DFT results

## InBi3Se6 (R3m, No. 160)
r2SCAN+rVV10 shifted to the HSE06 gap results
refractive index at 589 nm (across c): 5.46
refractive index at 589 nm (along c): 4.40

## amorphous AlHfON (35.1 at.% Al, 8.8 at.% Hf, 28.1 at.% O and 28.1 at.% N)
r2SCAN+rVV10 results
remark: a learned potential made the glass
density: 4.86 g/cm³

## Ga2RuV5 (P-4m2, No. 115)
r2SCAN results
mean Bader charge (V): 0.57 e
mean Bader charge (Ru): -1.29 e
mean Bader charge (Ga): -0.78 e

## ZrO2 (P3121, No. 152)
HSE06@PBE results
theoretical band gap: 6.15 eV
observed: ZrO2 (phase not stated): band gap 5.8 eV (indirect)

## CoPd4Ni2Cu (P4mm), +1% biaxial strain in the (001) plane
EAM (force field) results
volume: 13.3 Å³/atom

## Cd2Hg2ZnS5 (R3m)
HSE06 results
remark: without LO-TO splitting
highest zone-center phonon frequency: 322 cm-1

## Fe12As5 (R32, No. 155)
r2SCAN results
shear modulus: 45.1 GPa
Young's modulus: 120 GPa
Poisson ratio: 0.34
density: 7.84 g/cm³
hydrostatic bulk modulus: 122 GPa
universal anisotropy index: 0.42

## Pt8PdFe2 (C2/m, No. 12)
r2SCAN results
states at Fermi level with spin-orbit coupling: 0.74 per eV per atom

## Rh2PrGe2 (I4/mmm, No. 139)
r2SCAN results
absorption of a small sphere in water (400 to 700 nm): 18 μm²/μm³
absorption of a small sphere in water (700 to 1350 nm): 6.2 μm²/μm³

## ZnGa2Te2Se2 (P1)
r2SCAN+rVV10 results
remark: without LO-TO splitting
highest zone-center phonon frequency: 242 cm-1

## Zn2RhSc8 (C2/m, No. 12)
r2SCAN results
shear modulus: 30.8 GPa
Young's modulus: 80.9 GPa
Poisson ratio: 0.32
density: 4.27 g/cm³
hydrostatic bulk modulus: 73.0 GPa
universal anisotropy index: 1.1

## LaCu2(0001)/ferroelectric orthorhombic HfO2(100)
r2SCAN+rVV10 results
remark: this method failed a lab check: work of separation
work of separation: 1.64 J/m²

## TiTeSe4 (Imma, No. 74)
r2SCAN + spin-orbit coupling results
remark: The undoped crystal's own electrons and holes change the coefficient by 10 μV/K or more up to 10¹⁸ per cm³ at 300 K, up to 10¹⁹ at 600 K and up to 10²⁰ at 900 K, and the second set's often at heavier doping and lower temperature too. Those values hang on the gap, and on giving electrons and holes the same relaxation time. r2SCAN usually makes a gap too narrow. HSE06 gives these bands a gap of 0.45 eV
undoped conductivity over relaxation time (a, 300 K): 0.076 ×10¹⁸ per Ω m s
undoped conductivity over relaxation time (a, 600 K): 0.97 ×10¹⁸ per Ω m s
undoped conductivity over relaxation time (a, 900 K): 3.0 ×10¹⁸ per Ω m s
undoped conductivity over relaxation time (b, 300 K): 0.038 ×10¹⁸ per Ω m s
undoped conductivity over relaxation time (b, 600 K): 0.47 ×10¹⁸ per Ω m s
undoped conductivity over relaxation time (b, 900 K): 1.6 ×10¹⁸ per Ω m s

## FrHPo (Amm2, No. 38)
r2SCAN+rVV10 results
resistivity times mean free path along worst axis: 370 ×10⁻¹⁶ Ω m²

## Pt2Mg3Sc3 (P-62m, No. 189)
r2SCAN results
bulk modulus: 84 GPa

## C13H15FN2O2 (C2/c)
HSE06 results
theoretical band gap: 2.78 eV

## GaNaK2P2 (Ibam, No. 72), valence-band holes
HSE06 + spin-orbit coupling results
Seebeck coefficient at 600 K (doping 1e+18 per cm³): 765 μV/K
Seebeck coefficient at 600 K (doping 1e+19 per cm³): 566 μV/K
Seebeck coefficient at 600 K (doping 1e+20 per cm³): 370 μV/K
Seebeck coefficient at 600 K (doping 1e+21 per cm³): 183 μV/K

## Na2HPO4·H2O (P-1), at 300 K
r2SCAN results
frequency below which heat is carried in 100 nm grains (50%): 61 cm-1
frequency below which heat is carried in 100 nm grains (90%): 178 cm-1

## ordered Hg0.25Cd0.75Se (Pmn21, No. 31), Hg vacancy
r2SCAN+rVV10 with HSE06 band edges results
remark: further charges may be stable
zero phonon line (electron capture at charge -1): 0.49 eV
relaxation energy (electron capture at charge -1): 0.40 eV
mean phonon energy (electron capture at charge -1): 12 meV
lower bound on the Huang Rhys factor (electron capture at charge -1): 32.5
classical barrier to nonradiative capture (electron capture at charge -1): 0.00 eV

## Ag2MgCa (P4/mmm, No. 123)
r2SCAN results
remark: metallic, and in good metals electrons carry most of the heat
bulk over shear modulus: 2.27
longitudinal sound speed: 3.91 km/s
transverse sound speed: 2.06 km/s
mean sound speed: 2.31 km/s
Debye temperature: 247 K
minimum lattice thermal conductivity: 0.58 W/(m K)

## GaAuAg2F6 (C2/m, No. 12), neutral Au on the Ag site, 30-atom supercell
PBEsol results
mean outward shift of the defect site's first shell of neighbours: -0.004 Å
largest shift of a host atom: 0.075 Å

## N2O3 (P212121)
r2SCAN+rVV10 results
formation energy: -0.05 eV/atom

## MoVGa2O6 (C2/c, No. 15), (110) slab, O-terminated, with V beneath
r2SCAN+U results
surface energy: 1.13 J/m2

## Ti4Y3CaO12 (Pm, No. 6), neutral O vacancy, O-rich conditions
r2SCAN results
formation energy: 6.44 eV

## TiMg3BaN4 (Cm, No. 8), Mg on the Ba site
r2SCAN with HSE06 band edges results
transition level above valence band (0/-1): 2.89 eV
transition level below conduction band (0/-1): 0.44 eV

## Ga2Pt4ScY (P-6m2, No. 187)
r2SCAN results
interband ε2 (3 eV): 12
interband ε2 (5 eV): 9.3

## SrHN (Pnma), (010) surface, 5.8 Å film
HSE06 results
surface electron affinity: 1.61 eV

## CH5ClNO3PZn (P21/c, No. 14)
r2SCAN and r2SCAN+rVV10 results
electronic permittivity: 2.67
ionic permittivity: 2.98
refractive index: 1.63
birefringence: 0.017
reflectance below the gap: 0.058
electronic polarisability: 12.0 Å³ per formula unit

## VRh8Ga2 (C2/m)
r2SCAN results
plasma frequency: 2.89 eV
rms Fermi velocity: 2.33 ×10⁵ m/s
resistivity times mean free path: 15.5 ×10⁻¹⁶ Ω m²
lowest plasma frequency: 2.57 eV
highest plasma frequency: 3.10 eV
resistivity times mean free path along best axis: 14.2 ×10⁻¹⁶ Ω m²

## Sr3P (R-3m)
r2SCAN+rVV10 results
net magnetic moment: 0.19 μB/atom

## AgAl5Se8 (F-43m, No. 216)
r2SCAN results
hole mass (harmonic mean over directions): 0.793 m_e
highest zone-centre vibration of the computed cell: 384.9 cm⁻¹

## Rh4TmB4 (P42/nmc, No. 137)
r2SCAN results
permittivity at 633 nm (ε1): -0.61
permittivity at 633 nm (ε2): 20